{"formula": "Cu2Zn3(AsO4)3", "sg": "C2/c", "xc": "r²SCAN+U", "volume of the unit cell (80 atoms) [Å³]": 956.8}
{"formula": "face-centered cubic zirconium", "xc": "PET-OMat-S (machine-learned potential)", "volume of the unit cell (4 atoms) [Å³]": 92.75}
{"formula": "Fe3Au", "sg": "Pm-3m", "xc": "DFT-r2SCAN", "volume of the unit cell [Å³]": 53.96, "number of formula units Z": 1}
{"formula": "PdSn2", "sg": "Fm-3m", "xc": "PET-OMAD-S (machine-learned potential)", "volume of the unit cell [Å³]": 267.6, "number of formula units Z": 4}
{"formula": "orthorhombic AlPt", "sg": "Pmmn", "xc": "DFT-r2SCAN", "volume of the unit cell (4 atoms) [Å³]": 59.43, "volume per atom [Å³]": 14.86}
{"formula": "thortveitite-type Cd2As2O7", "sg": "C2/m", "xc": "MACE-MPA-0+D3(BJ) (machine-learned potential)", "volume of the unit cell [Å³]": 312.0, "number of atoms in the cell": 22}
{"formula": "HgS", "sg": "P63mc", "xc": "DFT-PBEsol", "volume of the unit cell (12 atoms) [Å³]": 306.2}
{"formula": "cubic CdNd3O", "sg": "Pm-3m", "xc": "DFT-r2SCAN", "volume of the unit cell (5 atoms) [Å³]": 122.7}
{"formula": "monoclinic Cu7InO4", "sg": "C2/m", "xc": "DFT-PBE", "volume of the unit cell [Å³]": 356.6, "number of atoms in the cell": 24}
{"formula": "NiSiP2", "sg": "P-4m2", "xc": "DFT-r2SCAN", "volume of the unit cell [Å³]": 66.76, "number of atoms in the cell": 4, "volume per atom [Å³]": 16.69}
{"formula": "monoclinic CaO8Ti4", "sg": "C2/m", "xc": "r²SCAN+U", "volume of the unit cell (26 atoms) [Å³]": 345.8}
{"formula": "monoclinic SSc4SiTe2", "sg": "P2/m", "xc": "DFT-r2SCAN", "volume of the unit cell (Z = 1) [Å³]": 177.7}
{"formula": "GaSnTaS5", "sg": "P1", "xc": "r²SCAN+rVV10", "volume of the unit cell (Z = 8) [Å³]": 1445, "volume per atom [Å³]": 22.58}
{"formula": "tetragonal Ag2In5Sn", "sg": "P4mm", "xc": "DFT-PBEsol", "volume of the unit cell (Z = 1) [Å³]": 181.6}
{"formula": "kesterite Ag2S4SiZn", "xc": "DFT-r2SCAN", "volume of the unit cell (Z = 2) [Å³]": 332.4, "volume per atom [Å³]": 20.77}
{"formula": "triclinic iron pyroborate (Fe2B2O5)", "sg": "P-1", "xc": "PBE+U", "volume of the unit cell (18 atoms) [Å³]": 189.0}